Simulation summary

PdS₂ (001) deposited on tetragonal ZrO₂ (001)
functional: r2SCAN+rVV10 with HSE06 band edges
valence offset (film less substrate): 3.27 eV
conduction offset (film less substrate): -1.52 eV

I-42d CdGeAs2(110) on I-42d AgAlSe2(110), fit 3
functional: r2SCAN+rVV10
remark: this method missed its lab check
valence offset (film less substrate): 0.88 eV
conduction offset (film less substrate): -0.77 eV

R3m MoS2(0001) on I4/mmm Ca4As2O(001)
functional: r2SCAN+rVV10 with HSE06 band edges
valence offset (film less substrate): -0.76 eV
conduction offset (film less substrate): -1.21 eV

AlP (100) deposited on KLaO₂ (101̄4), fit 2
functional: r2SCAN+rVV10 with HSE06 band edges
valence offset (film less substrate): 2.45 eV
conduction offset (film less substrate): -0.411 eV

R-3m RbErO2(10-14) on Fm-3m PbSe(110)
functional: r2SCAN+rVV10 with HSE06 band edges
remark: 4f levels left out
valence offset (film less substrate): -2.21 eV
conduction offset (film less substrate): 2.57 eV

R-3m RbLuO2(10-11) on R-3 TiNb3O6(10-11)
functional: r2SCAN+rVV10 with HSE06 band edges
valence offset (film less substrate): -2.64 eV
conduction offset (film less substrate): 1.18 eV

Cu₂SiS₃ (010) deposited on tetragonal ZrO₂ (100)
functional: r2SCAN+rVV10 with HSE06 band edges
valence offset (film less substrate): 3.56 eV
conduction offset (film less substrate): 0.374 eV

LiCl (100) deposited on CdTe (110)
functional: r2SCAN+rVV10 with HSE06 band edges
valence offset (film less substrate): -2.72 eV
conduction offset (film less substrate): 3.88 eV

MgS (100) deposited on InP (100)
functional: r2SCAN+rVV10 with HSE06 band edges
valence offset (film less substrate): -1.54 eV
conduction offset (film less substrate): 0.911 eV

GaSb (110) deposited on AlInAs₂ (100) [zincblende (110)], fit 3
functional: r2SCAN+rVV10 with HSE06 band edges
remark: this method missed its lab check
valence offset (film less substrate): 0.85 eV
conduction offset (film less substrate): 0.07 eV

MgGeAs₂ (100) deposited on rhombohedral CuAlO₂ (011̄2)
functional: r2SCAN+rVV10 with HSE06 band edges
valence offset (film less substrate): 1.39 eV
conduction offset (film less substrate): -0.593 eV

cubic CdS (100) deposited on CdSnAs₂ (100), fit 3
functional: r2SCAN+rVV10
remark: not checked against measurements
valence offset (film less substrate): -1.44 eV
conduction offset (film less substrate): 0.07 eV

AlN (0001)A deposited on WS₂ (0001)
functional: r2SCAN+rVV10 with HSE06 band edges
valence offset (film less substrate): -0.606 eV
conduction offset (film less substrate): 3.53 eV

R-3m SrCN2(01-12) on P42/mnm SnO2(110)
functional: r2SCAN+rVV10 with HSE06 band edges
valence offset (film less substrate): 1.41 eV
conduction offset (film less substrate): 2.96 eV

GaS (0001) deposited on PbSe (100)
functional: r2SCAN+rVV10 with HSE06 band edges
valence offset (film less substrate): -1.60 eV

LaInO₃ (100) deposited on BaSnO₃ (110)
functional: r2SCAN+rVV10 with dielectric-dependent hybrid r2SCAN band edges
remark: this method missed its lab check
valence offset (film less substrate): 0.49 eV
conduction offset (film less substrate): 2.15 eV
observed: the interface of BaSnO3 with LaInO3 (perovskite): conduction band offset = 1.6 eV (in size, approximate)

Fm-3m LiF(100) on P4/nmm NaMgAs(001)
functional: r2SCAN+rVV10 with HSE06 band edges
valence offset (film less substrate): -6.34 eV
conduction offset (film less substrate): 3.76 eV

BAs (110) deposited on MgTa₂O₆ (101)
functional: r2SCAN+rVV10 with HSE06 band edges
valence offset (film less substrate): 3.86 eV
conduction offset (film less substrate): 1.17 eV

P63mc AlN(10-10) on Fm-3m NaBr(100)
functional: r2SCAN+rVV10 with HSE06 band edges
valence offset (film less substrate): 1.17 eV
conduction offset (film less substrate): 1.48 eV

SrHfO₃ (001) deposited on CoAl₂O₄ (110), fit 2
functional: r2SCAN+rVV10 with HSE06 band edges
valence offset (film less substrate): -1.44 eV
conduction offset (film less substrate): -0.785 eV

Nb₂O₅ (100) deposited on Ca₃V₂O₈ (100)
functional: r2SCAN+rVV10 with HSE06 band edges
valence offset (film less substrate): -0.0962 eV
conduction offset (film less substrate): -0.992 eV

F-43m ZnTe(100) on F-43m InAs(100), fit 3
functional: r2SCAN+rVV10
valence offset (film less substrate): 0.26 eV

CuInS₂ (101) deposited on CuAlSe₂ (101), fit 3
functional: r2SCAN+rVV10 with dielectric-dependent hybrid r2SCAN band edges
remark: this method missed its lab check
valence offset (film less substrate): 0.46 eV
conduction offset (film less substrate): -0.94 eV

cubic CdS (110) deposited on BaS (100)
functional: r2SCAN+rVV10 with HSE06 band edges
valence offset (film less substrate): 0.219 eV
conduction offset (film less substrate): -0.736 eV

I4mm Pb2ZrTiO6(100) [perovskite (110)] on Pnma Na2S5(110)
functional: r2SCAN+rVV10 with HSE06 band edges
valence offset (film less substrate): -1.03 eV

CaWO₄ (001) deposited on SrMnO₃ (100)
functional: r2SCAN+rVV10 with HSE06 band edges
valence offset (film less substrate): -1.56 eV
conduction offset (film less substrate): 2.07 eV

I-42d AgAlS2(103) on I-42d AgGaS2(103), fit 4
functional: r2SCAN+rVV10 with dielectric-dependent hybrid r2SCAN band edges
remark: not checked against measurements
valence offset (film less substrate): -0.47 eV
conduction offset (film less substrate): 0.69 eV

cubic ZnS (110) deposited on MgO (100)
functional: r2SCAN+rVV10 with HSE06 band edges
valence offset (film less substrate): -0.255 eV
conduction offset (film less substrate): -3.54 eV

AlInAs₂ (112) [zincblende (110)] deposited on MnF₂ (100)
functional: r2SCAN+rVV10 with HSE06 band edges
valence offset (film less substrate): 2.12 eV
conduction offset (film less substrate): -1.30 eV

CaMnO₃ (010) deposited on monoclinic BiVO₄ (010)
functional: r2SCAN+rVV10 with HSE06 band edges
valence offset (film less substrate): -0.260 eV
conduction offset (film less substrate): -1.49 eV

NaCl (110) deposited on hexagonal Si₃N₄ (101̄0), fit 2
functional: r2SCAN+rVV10 with HSE06 band edges
valence offset (film less substrate): -1.22 eV
conduction offset (film less substrate): -0.326 eV

P63mc AlN(10-10) on P63mc InN(10-10)
functional: r2SCAN+rVV10 with HSE06 band edges
valence offset (film less substrate): -1.31 eV
conduction offset (film less substrate): 3.65 eV
observed: the interface of AlN with InN: valence band offset = 1.71 eV (in size, (0001) face); the interface of InN with AlN: conduction band offset = 4 eV (in size, (0001) face, InN on AlN(0001), photoemission)